{"formula": "Nb4FeSi", "sg": "P4/mcc", "xc": "r2SCAN", "magnetic moment [μB/formula unit]": 0.00}
{"formula": "orthorhombic Sc₂ZrF₁₁", "sg": "Ibam", "xc": "r2SCAN", "net moment per formula unit [μB]": 1.00}
{"formula": "monoclinic TlCoTc₂O₈", "sg": "C2/m", "xc": "r²SCAN+U", "magnetic moment [μB per formula unit]": 2.00}
{"formula": "rhombohedral Ba₃La₄O₉", "sg": "R3", "xc": "r2SCAN", "total spin moment [μB/formula unit]": 0.00}
{"formula": "tetragonal Cr₅Ir", "sg": "P4/mmm", "xc": "PBEsol+SOC", "remark": "doubtful", "total spin moment [μB per formula unit]": 2.42}
{"formula": "trigonal Ba₂₄Pt₃Ti₂₀SnO₇₂", "sg": "P3m1", "xc": "r2SCAN", "total spin moment per formula unit [μB]": 0.00}
{"formula": "Ti10O19", "sg": "C2/m", "xc": "r2SCAN", "remark": "the magnetic order is undecided", "total magnetic moment [μB per formula unit]": 1.16}
{"formula": "monoclinic La₂Pd₂Sn", "sg": "C2/c", "xc": "r2SCAN", "magnetic moment [μB/formula unit]": 0.00}
{"formula": "orthorhombic NiSbAs", "sg": "Pbca", "xc": "r2SCAN", "total spin moment [μB per formula unit]": 0.00}
{"formula": "rhombohedral K₂LuInSe₄", "sg": "R3̄m", "xc": "r2SCAN", "magnetic moment [μB per formula unit]": 0.00}
{"formula": "tetragonal KMnF₂Cl₂", "sg": "P4/mmm", "xc": "HSE03", "magnetic moment [μB per formula unit]": 4.00}
{"formula": "tetragonal AgCu₂SbSe₄", "sg": "I4̄2m", "xc": "r2SCAN", "net moment [μB per formula unit]": 0.00}